First-principles data

Within HSE12s, Co5WSi4 in P4/mmm is found to have a mean density of states in a window of roughly ±0.2 eV centred on EF of 0.160 states/eV per atom, a spin polarisation of the electronic states near the Fermi level of 11.88 % and a max. atomic spin moment ms of 1.797 μ_B.
SrSiS3 in Pm-3m, No. 221 was studied in DFT (PBEsol), where its mean density of states in a window of roughly ±0.2 eV centred on EF equals 0.379 states/eV per atom, its G_VRH equals 42.42 GPa, its aggregate Young's modulus Y (VRH) equals 107.6 GPa, its single-crystal elastic constant C11 equals 131.9 GPa, its single-crystal elastic constant C12 equals 50.02 GPa and its single-crystal elastic constant C44 equals 43.45 GPa.
Within DFT (r2SCAN), BaGa3 in P63/mmc is found to have a mean density of states in a window of roughly ±0.2 eV centred on EF of 0.572 states/eV per atom.
InGa3N3Sb in Cm (on the lattice of InAl3N3Sb) was studied in DFT-LDA, where its mean density of states in a window of roughly ±0.2 eV centred on EF equals 0.373 states/eV per atom.
Within DFT-LDA, Pd3InSnSe2 in R-3m is found to have a mean density of states in a window of roughly ±0.2 eV centred on EF of 0.604 states/eV per atom.
Within rSCAN, CSi3 in P3m1, No. 156 is found to have a mean density of states in a window of roughly ±0.2 eV centred on EF of 0.180 states/eV per atom and an average Fermi velocity of 4.848 10⁵ m/s.
Within DFT (PBEsol), Ti2YS in R3m is found to have a mean density of states in a window of roughly ±0.2 eV centred on EF of 1.207 states/eV per atom, an average Fermi velocity of 1.753 10⁵ m/s, a G_VRH of 30.35 GPa, an aggregate Young's modulus Y (VRH) of 80.76 GPa, a single-crystal elastic constant C11 of 124.7 GPa and a single-crystal elastic constant C12 of 60.01 GPa.
Within DFT (r2SCAN), the (10-10) surface of RhCo3Pt2 in P-3m1 (9.2 Å film) is found to have a mean density of states in a window of roughly ±0.2 eV centred on EF of 0.942 states/eV per atom, a spin polarisation of the electronic states near the Fermi level of -56.38 % and a max. atomic spin moment ms of 2.185 μ_B.
Within DFT-LDA, BaCd2 in P6/mmm, No. 191 is found to have a mean density of states in a window of roughly ±0.2 eV centred on EF of 0.650 states/eV per atom, a G_VRH of 9.76 GPa, an aggregate Young's modulus Y (VRH) of 25.75 GPa, a single-crystal elastic constant C11 of 85.39 GPa, a single-crystal elastic constant C12 of 37.85 GPa and a single-crystal elastic constant C13 of 31.54 GPa.
BaCuSO in Pmmm, No. 47 was studied in DFT (PBEsol), where its mean density of states in a window of roughly ±0.2 eV centred on EF equals 0.407 states/eV per atom and its average Fermi velocity equals 4.386 10⁵ m/s.
SrPtSn3 in I4mm, No. 107 (at the lattice parameters of SrPtGe3) was studied in DFT (PBEsol), where its mean density of states in a window of roughly ±0.2 eV centred on EF equals 0.268 states/eV per atom.
HfGe2 in Cmcm, No. 63 (+2% uniaxial deformation along [001], cell otherwise fixed) was studied in optB86b-vdW, where its mean density of states in a window of roughly ±0.2 eV centred on EF equals 0.282 states/eV per atom.
Within r2SCAN-L, PtIr2Cu3 in P-6m2, No. 187 ((0001) biaxial strain, ε = +2.25%) is found to have a mean density of states in a window of roughly ±0.2 eV centred on EF of 1.249 states/eV per atom and a mean biaxial stress (tension positive) of 8.418 GPa.
TaW7 in P4/mmm was studied in N12, where its mean density of states in a window of roughly ±0.2 eV centred on EF equals 0.358 states/eV per atom.
The (10-10) surface of Co5Al in P-62m (7.4 Å film) was studied in hybrid DFT (HSE06) (remark: doubtful: the cells may be in different spin or electronic states, so their differences needn't come from the stated change), where its mean density of states in a window of roughly ±0.2 eV centred on EF equals 0.264 states/eV per atom, its spin polarisation of the electronic states near the Fermi level equals -9.26 % and its max. atomic spin moment ms equals 2.070 μ_B.
AuAg in R-3m, No. 166 was studied in WC, where its mean density of states in a window of roughly ±0.2 eV centred on EF equals 0.272 states/eV per atom and its average Fermi velocity equals 13.44 10⁵ m/s.
Within optPBE-vdW, NbPt3 in Pm-3m, No. 221 is found to have a mean density of states in a window of roughly ±0.2 eV centred on EF of 1.421 states/eV per atom, an average Fermi velocity of 2.402 10⁵ m/s, a G_VRH of 71.05 GPa, an aggregate Young's modulus Y (VRH) of 194.0 GPa, a single-crystal elastic constant C11 of 323.9 GPa and a single-crystal elastic constant C12 of 198.4 GPa.
Within HSE03, the (110) surface of La3ScZn4 in P4/mmm (4.9 Å film) is found to have a mean density of states in a window of roughly ±0.2 eV centred on EF of 0.891 states/eV per atom.
Within MS0, Zr2Ti2N3 in C2/m, No. 12 is found to have a mean density of states in a window of roughly ±0.2 eV centred on EF of 0.452 states/eV per atom.
CoNiSn in P-62m, No. 189 was studied in DFT (PBEsol), where its mean density of states in a window of roughly ±0.2 eV centred on EF equals 1.064 states/eV per atom.
ReB3 in R-3m, No. 166 was studied in DFT-LDA, where its mean density of states in a window of roughly ±0.2 eV centred on EF equals 0.321 states/eV per atom.
A sheet of NbMoSe2Te2 in Cm (2 layers) was studied in r2SCAN+D3(BJ), where its mean density of states in a window of roughly ±0.2 eV centred on EF equals 0.624 states/eV per atom.
SnGeSe in P4/nmm, No. 129 was studied in MGGAC, where its mean density of states in a window of roughly ±0.2 eV centred on EF equals 0.279 states/eV per atom.
Within WC, the ordered ScSe0.5S0.5(11-20) surface in R3m, No. 160 (10.9 Å thick film) is found to have a mean density of states in a window of roughly ±0.2 eV centred on EF of 0.632 states/eV per atom.
Within optB86b-vdW, RhAuAg4 in Pmmm, No. 47 is found to have a mean density of states in a window of roughly ±0.2 eV centred on EF of 0.620 states/eV per atom, a spin polarisation of the electronic states near the Fermi level of -22.97 % and a max. atomic spin moment ms of 0.380 μ_B.
Within DFT (r2SCAN), YCuSi in P4/nmm (at 6 GPa) is found to have a mean density of states in a window of roughly ±0.2 eV centred on EF of 0.332 states/eV per atom.
Within DFT-LDA, CrIr3 in P63/mmc, No. 194 is found to have a mean density of states in a window of roughly ±0.2 eV centred on EF of 0.806 states/eV per atom, a max. atomic spin moment ms of 0.000 μ_B and a spin polarisation of the electronic states near the Fermi level of 14.41 %.
Cu3InC in Pm-3m was studied in hybrid DFT (HSE06), where its mean density of states in a window of roughly ±0.2 eV centred on EF equals 0.254 states/eV per atom.
Within r2SCAN+D3(BJ)+SOC, BaPtInSn2 in Imm2, No. 44 ((001) biaxial strain, ε = +1.6%) is found to have a mean density of states in a window of roughly ±0.2 eV centred on EF of 0.406 states/eV per atom, an energy relative to the unstrained structure of 3.691 meV/atom and a mean biaxial stress (tension positive) of 1.442 GPa.
Within vdW-DF-cx, Bi3S4 in R-3m, No. 166 is found to have a mean density of states in a window of roughly ±0.2 eV centred on EF of 0.336 states/eV per atom.
Within DFT (r2SCAN), MoNbC2 in P-6m2, No. 187 (under 5 GPa pressure) is found to have a mean density of states in a window of roughly ±0.2 eV centred on EF of 0.396 states/eV per atom and an average Fermi velocity of 4.472 10⁵ m/s.
Within r2SCAN+rVV10, Nb4Mn in I4/m, No. 87 ((001) biaxial strain, ε = +3%) is found to have a mean density of states in a window of roughly ±0.2 eV centred on EF of 0.836 states/eV per atom, an energy relative to the unstrained structure of 23.60 meV/atom and a mean biaxial stress (tension positive) of 7.368 GPa.